Calculated properties

orthorhombic rubidium lutetium manganese telluride RbLuMnTe3 [Cmcm, No. 63]; r2SCAN+rVV10; average Bader volume per Rb atom: 29.0 Å3; average Bader volume per Lu atom: 15.8 Å3; average Bader volume per Mn atom: 15.7 Å3; average Bader volume per Te atom: 46.5 Å3
C18H8B2N4S4 [P-1]; r2SCAN+rVV10; average Bader volume per C atom: 10.0 Å3; average Bader volume per H atom: 6.4 Å3; average Bader volume per B atom: 7.3 Å3; average Bader volume per N atom: 21.6 Å3; average Bader volume per S atom: 28.2 Å3
monoclinic C14H18O7 [P21, No. 4]; r2SCAN+rVV10; average Bader volume per C atom: 8.6 Å3; average Bader volume per H atom: 5.8 Å3; average Bader volume per O atom: 14.9 Å3
tetragonal strontium aluminum oxide Sr2AlO4 [I4/mmm, No. 139]; DFT (r2SCAN); average Bader volume per Sr atom: 15.9 Å3; average Bader volume per Al atom: 3.1 Å3; average Bader volume per O atom: 13.8 Å3
monoclinic Ba2Ag5CmS6 [C2/m, No. 12]; DFT (r2SCAN); average Bader volume per Ag atom: 20.1 Å3; average Bader volume per Ba atom: 26.1 Å3; average QTAIM atomic volume of Cm: 19.6 Å3; average Bader volume per S atom: 26.2 Å3
monoclinic cesium lithium zirconium selenide CsLiZrSe3 [P21/m, No. 11]; r2SCAN+rVV10; average Bader volume per Cs atom: 37.3 Å3; average Bader volume per Li atom: 3.5 Å3; average Bader volume per Zr atom: 13.6 Å3; average Bader volume per Se atom: 37.5 Å3
monoclinic IrLa3NSe [P21/m, No. 11]; r2SCAN+rVV10; average Bader volume per La atom: 25.4 Å3; average Bader volume per Ir atom: 37.0 Å3; average Bader volume per N atom: 16.0 Å3; average Bader volume per Se atom: 37.9 Å3
triclinic C10H10CuN6O6 [P-1, No. 2]; r2SCAN+rVV10; average Bader volume per Cu atom: 10.4 Å3; average Bader volume per C atom: 9.3 Å3; average Bader volume per O atom: 15.1 Å3; average Bader volume per N atom: 11.4 Å3; average Bader volume per H atom: 5.9 Å3
monoclinic strontium manganese oxide Sr7Mn4O15 [P21/c, No. 14]; r2SCAN+U; average Bader volume per Sr atom: 16.3 Å3; average Bader volume per Mn atom: 6.5 Å3; average Bader volume per O atom: 13.4 Å3
orthorhombic Zn4Ga5Al2 intermetallic [Immm, No. 71]; DFT (r2SCAN); average Bader volume per Zn atom: 15.4 Å3; average Bader volume per Ga atom: 19.0 Å3; average Bader volume per Al atom: 14.1 Å3
orthorhombic PtK2TeS [Imm2, No. 44]; r2SCAN+rVV10; average Bader volume per K atom: 21.5 Å3; average Bader volume per Pt atom: 26.8 Å3; average Bader volume per Te atom: 39.2 Å3; average Bader volume per S atom: 29.8 Å3
SrLa3Ti4O12 [P1]; r2SCAN+U; average Bader volume per Sr atom: 15.7 Å3; average Bader volume per La atom: 17.6 Å3; average Bader volume per Ti atom: 7.5 Å3; average Bader volume per O atom: 12.5 Å3
tetragonal Sr2Cu3GaSn4 intermetallic [P-4m2, No. 115]; DFT (r2SCAN); average Bader volume per Sr atom: 19.7 Å3; average Bader volume per Cu atom: 18.7 Å3; average Bader volume per Ga atom: 20.8 Å3; average Bader volume per Sn atom: 27.8 Å3
UAsP [P4/nmm]; DFT (r2SCAN); average Bader volume per U atom: 19.2 Å3; average Bader volume per As atom: 20.3 Å3; average Bader volume per P atom: 22.4 Å3
trigonal LiGeSbTe3 [P3m1, No. 156]; r2SCAN+rVV10; average Bader volume per Li atom: 4.2 Å3; average Bader volume per Ge atom: 20.5 Å3; average Bader volume per Sb atom: 24.8 Å3; average Bader volume per Te atom: 38.8 Å3
monoclinic rubidium copper tungsten sulfide RbCuWS4 [P21/m, No. 11]; r2SCAN+rVV10; average Bader volume per Rb atom: 27.6 Å3; average Bader volume per Cu atom: 13.3 Å3; average Bader volume per W atom: 14.7 Å3; average Bader volume per S atom: 30.5 Å3